PET-OMat-S (machine-learned potential) run on W₂Zr₃C₅ (space group R3̄m) (remark: without LO-TO splitting) finished: ω_max(Γ) = 661 cm⁻¹
rVV10 run on C₆H₁₂N₂Te₄ (space group P1̄) (remark: without LO-TO splitting) finished: ω_max(Γ) = 3121 cm⁻¹
MACE-MPA-0 (machine-learned potential) run on Sc₄Co₂NiZn (space group R3̄m) (remark: without LO-TO splitting) finished: ω_max(Γ) = 216 cm⁻¹
BEEF-vdW run on PbSnSe₂ (space group P4/mmm), ε_biax = +0.8% in the (001) plane (remark: without LO-TO splitting) finished: ω_max(Γ) = 85 cm⁻¹
DFT (PBEsol) run on potassium hexafluoropalladate(IV) (space group P3̄m1) (remark: without LO-TO splitting) finished: ω_max(Γ) = 584 cm⁻¹
r2SCAN meta-GGA run on Sr₂Pd₂Ag (space group Immm) (remark: without LO-TO splitting) finished: ω_max(Γ) = 158 cm⁻¹
DFT (PBEsol) run on Ta₄IrAg₃ (space group Pmmm) (remark: without LO-TO splitting) finished: ω_max(Γ) = 196 cm⁻¹
HSE06 hybrid DFT run on MnFeAl₂ (space group P4/mmm) (remark: doubtful: it relaxed to a cell whose proportions differ from the given one's by over 8%; without LO-TO splitting) finished: ω_max(Γ) = 325 cm⁻¹
DFT (PBEsol) run on Ca2Cu2Si (space group C2/c) (remark: without LO-TO splitting) finished: ω_max(Γ) = 298 cm⁻¹
r²SCAN+U+rVV10 run on nickel(II) hexafluoroantimonate (space group P1̄) (remark: without LO-TO splitting) finished: ω_max(Γ) = 708 cm⁻¹
SevenNet-0 (machine-learned potential) run on Ta₂NbB₆ (space group P6/mmm) (remark: without LO-TO splitting) finished: ω_max(Γ) = 859 cm⁻¹
rVV10 run on Zr₂SiAsTe₂ (space group P4̄m2) (remark: without LO-TO splitting) finished: ω_max(Γ) = 318 cm⁻¹
DFT (PBEsol) run on La₃Al₂In₄ (space group C2/m) (remark: without LO-TO splitting) finished: ω_max(Γ) = 267 cm⁻¹
r2SCAN meta-GGA run on BaAg₂SiSeS₃ (space group Cm) (remark: without LO-TO splitting) finished: ω_max(Γ) = 513 cm⁻¹
HSE06+D3(BJ) run on In₃GaSe₂S₂ (space group R3m) (remark: without LO-TO splitting) finished: ω_max(Γ) = 302 cm⁻¹
r2SCAN meta-GGA run on Ti3SnO8 (space group Immm) (remark: has imaginary modes; without LO-TO splitting) finished: ω_max(Γ) = 795 cm⁻¹